[r2SCAN meta-GGA] YPd4Ga8 intermetallic in C2/m, neutral Ga vacancy (VGa) (14-fold site), 26-atom cell: average outward relaxation of the first-neighbor shell around the defect = -0.054 Å, maximum atomic displacement in the host lattice = 0.331 Å
[r2SCAN meta-GGA] MgTiTa2O8 (magnesium titanium tantalum oxide) in C2, neutral O vacancy (VO) (next to 1 Ta and 1 Ti), 24-atom cell: average outward relaxation of the first-neighbor shell around the defect = -0.076 Å, maximum atomic displacement in the host lattice = 0.610 Å
[r2SCAN meta-GGA] Ti2TaAl3 intermetallic in Cmmm, neutral Al vacancy (VAl) (next to 4 Al, 4 Ta and 4 Ti), 36-atom cell: average outward relaxation of the first-neighbor shell around the defect = -0.015 Å, maximum atomic displacement in the host lattice = 0.095 Å
[r2SCAN meta-GGA] Ca2Ir4NiP3 (calcium iridium nickel phosphide) in P-4m2, neutral Ca vacancy (VCa), 30-atom cell: average outward relaxation of the first-neighbor shell around the defect = -0.015 Å, maximum atomic displacement in the host lattice = 0.055 Å
[DFT (PBEsol)] PuB2C in R-3m, neutral C on the B site (CB), 24-atom cell (remark: doubtful: the result may have an error that comes from the set-up or the analysis): average outward relaxation of the first-neighbor shell around the defect = -0.114 Å